Simulation summary

According to PBEsol+DMFT, RuPt in No. 51 has a Sommerfeld constant of 8.702 mJ/(mol K²).
According to PBEsol+DMFT, Ti2CoN in Cmcm has a Sommerfeld constant of 8.572 mJ/(mol K²).
At the r2SCAN with the coupling to phonons level, V2C (vanadium hemicarbide) in No. 164 shows a γ (r2SCAN, with SOC correction if any) of 2.69 mJ/(mol K²). When VC0.5 (alloy, orthorhombic, Pbcn) is measured, the Sommerfeld coefficient is 2.27 mJ/(mol K²).
At the r2SCAN+rVV10 level, Rb3Ce2CdS6 in No. 12 shows a formation energy relative to the convex hull of 13 meV atom⁻¹, an atomization energy per atom of 4.32 eV atom⁻¹, a DOS at the Fermi level of 0.89 per eV per atom, an unrenormalized Sommerfeld coefficient γ0 of 25.3 mJ/(mol K²) and a theoretical density of 4.19 g/cm3.
According to r2SCAN, Mg4RhAgAu2 in No. 166 has a formation energy relative to the convex hull of 20 meV atom⁻¹, an atomization energy per atom of 3.24 eV atom⁻¹, a DOS at the Fermi level of 0.33 per eV per atom, an unrenormalized Sommerfeld coefficient γ0 of 6.32 mJ/(mol K²), a theoretical density of 8.70 g/cm3 and an E_form (SOC) of -0.500 eV atom⁻¹.
At the r2SCAN level, ErNiAl4 in No. 63 shows a formation energy relative to the convex hull of 0.0 meV atom⁻¹, a DOS at the Fermi level of 0.31 per eV per atom, an unrenormalized Sommerfeld coefficient γ0 of 4.44 mJ/(mol K²) and a theoretical density of 5.51 g/cm3.
According to r2SCAN, CaMg2SbAs in No. 156 has a 298.15 K entropy of 164.20 J/(mol K).
At the r2SCAN level, NiIn with 1 of 12 Ni atoms replaced by Zn and 1 of 12 In atoms by Al shows a relative formation volume ΔVf/V_elements of -6.29 %, a ΔHf of -0.227 eV/atom and a reaction energy for formation from competing phases of 0.036 eV/atom.
At the r2SCAN level, G-phase Hf6Ni16Si7 shows a formation energy relative to the convex hull of 0.0 meV atom⁻¹, an atomization energy per atom of 5.80 eV atom⁻¹, a DOS at the Fermi level of 0.50 per eV per atom, an unrenormalized Sommerfeld coefficient γ0 of 33.9 mJ/(mol K²), a theoretical density of 10.1 g/cm3 and an E_form (SOC) of -0.795 eV atom⁻¹.
At the r2SCAN level, BaZnO2 (barium zinc oxide) in No. 63 shows a heat capacity Cv at 50 K of 21.6 J/(mol K), a heat capacity Cv at 100 K of 48.8 J/(mol K), a heat capacity Cv at 200 K of 76.0 J/(mol K), a heat capacity Cv at 298 K of 86.8 J/(mol K), a heat capacity Cv at 600 K of 96.0 J/(mol K) and a heat capacity Cv at 1000 K of 98.4 J/(mol K).
According to r2SCAN, Ce2Ni7-type Gd2Co7 has a formation energy relative to the convex hull of 4 meV atom⁻¹, an atomization energy per atom of 4.64 eV atom⁻¹, a DOS at the Fermi level of 1.07 per eV per atom, an unrenormalized Sommerfeld coefficient γ0 of 22.68 mJ/(mol K²) and a theoretical density of 9.24 g/cm3.
At the PBEsol+DMFT level, TaTiCo6 in No. 107 (superlattice, 1/1 stacking) shows a Sommerfeld constant of 43.176 mJ/(mol K²).
At the r2SCAN level, Mn6CoRu5 in No. 71 shows a formation energy relative to the convex hull of 33 meV atom⁻¹, an atomization energy per atom of 4.74 eV atom⁻¹, a DOS at the Fermi level of 0.58 per eV per atom, an unrenormalized Sommerfeld coefficient γ0 of 16.3 mJ/(mol K²) and a theoretical density of 9.40 g/cm3.
According to r2SCAN, La2MgZrO in P4/mmm has a formation energy relative to the convex hull of 84 meV atom⁻¹, an atomization energy per atom of 4.83 eV atom⁻¹, a DOS at the Fermi level of 0.73 per eV per atom, an unrenormalized Sommerfeld coefficient γ0 of 8.65 mJ/(mol K²) and a theoretical density of 5.56 g/cm3.
At the r2SCAN level, L21 CuAuZn2 shows a formation energy relative to the convex hull of 15 meV atom⁻¹, an atomization energy per atom of 2.72 eV atom⁻¹, a DOS at the Fermi level of 0.23 per eV per atom, an unrenormalized Sommerfeld coefficient γ0 of 2.20 mJ/(mol K²), a theoretical density of 11.49 g/cm3 and an E_form (SOC) of -0.169 eV atom⁻¹.
According to r2SCAN, Ba2PtAu in No. 11 has a formation energy relative to the convex hull of 6 meV atom⁻¹, an atomization energy per atom of 4.13 eV atom⁻¹, a DOS at the Fermi level of 0.55 per eV per atom, an unrenormalized Sommerfeld coefficient γ0 of 5.24 mJ/(mol K²), a theoretical density of 8.78 g/cm3 and an E_form (SOC) of -0.794 eV atom⁻¹.
At the r2SCAN level, Ba2MgGa2 in No. 12 shows a formation energy relative to the convex hull of 39 meV atom⁻¹, an atomization energy per atom of 2.67 eV atom⁻¹, a DOS at the Fermi level of 0.67 per eV per atom, an unrenormalized Sommerfeld coefficient γ0 of 7.90 mJ/(mol K²) and a theoretical density of 4.59 g/cm3.
At the r2SCAN level, LaZn2Al2 in No. 139 shows a formation energy relative to the convex hull of 0.0 meV atom⁻¹, an atomization energy per atom of 3.32 eV atom⁻¹, a DOS at the Fermi level of 0.30 per eV per atom, an unrenormalized Sommerfeld coefficient γ0 of 3.50 mJ/(mol K²) and a theoretical density of 5.44 g/cm3.
At the r2SCAN level, Na3Ba(NO3)4 in No. 155 shows a formation energy relative to the convex hull of 72 meV atom⁻¹, an atomization energy per atom of 3.98 eV atom⁻¹, a DOS at the Fermi level of 0.27 per eV per atom, an unrenormalized Sommerfeld coefficient γ0 of 12.6 mJ/(mol K²) and a theoretical density of 2.78 g/cm3.
According to r2SCAN+rVV10, Ge35As17Te48 glass (at.%) (remark: a learned potential made the glass) has a vibrational entropy at 300 K of 5.33 k_B per atom and a vibrational zero-point energy of 22.5 meV atom⁻¹.
According to PBEsol+DMFT, Ti2HfMoC4 in No. 12 (biaxial ε∥ = -0.75%, (001) plane) has a Sommerfeld constant of 6.728 mJ/(mol K²).
At the PBEsol+DMFT level, yttrium ruthenate pyrochlore (Y2Ru2O7) (-3% biaxial strain parallel to (001), zero out-of-plane strain) shows a Sommerfeld constant of 135.7 mJ/(mol K²).
According to r2SCAN+rVV10, amorphous Hf76Y18La6 oxynitride with 24% N (remark: a learned potential made the glass) has a vibrational entropy at 300 K of 2.57 k_B per atom and a vibrational zero-point energy of 64.6 meV atom⁻¹.
At the r2SCAN+U level, Rb3NiNp2O9 in P-3m1 shows a formation energy relative to the convex hull of 103 meV atom⁻¹, a DOS at the Fermi level of 0.74 per eV per atom, an unrenormalized Sommerfeld coefficient γ0 of 26.4 mJ/(mol K²), a theoretical density of 7.07 g/cm3 and an E_form (SOC) of -2.501 eV atom⁻¹.